Compound & Symmetry & Method & Result \\
\hline
gray antimony (Sb) & - & PET-OMAD-S (machine-learned potential) & unit-cell volume (hexagonal axes) 178.6 Å³; number of atoms in the cell 6; volume per atom 29.76 Å³ \\
ScInN2 & R-3m & PET-OMat-S (machine-learned potential) & unit cell volume (hexagonal axes) 294.5 Å³; number of formula units Z 6 \\
La3Au3AlGa5 & Cm & PET-OMat-S (machine-learned potential) & unit cell volume 538.4 Å³; number of atoms in the cell 24; volume per atom 22.44 Å³ \\
BaPd₂Sb₂ & I4/mmm & PET-MAD-S 1.6 (machine-learned potential) & unit-cell volume 248.7 Å³; number of atoms in the cell 10; volume per atom 24.87 Å³ \\
HgPb₄S₅ & R3̄m & GGA-PBEsol & conventional cell volume (hexagonal axes, 30 atoms) 735.4 Å³; volume per atom 24.51 Å³ \\
CaNi₄Sn & Cmmm & r2SCAN+rVV10 & cell volume (Z = 2) 179.4 Å³ \\
ErLi₂Se₄Sm & P2/m & r²SCAN & volume of the conventional unit cell 187.5 Å³; number of atoms in the cell 8; volume per atom 23.44 Å³ \\
CuKSe & P6̄m2 & r²SCAN & unit cell volume 72.63 Å³; number of atoms in the cell 3 \\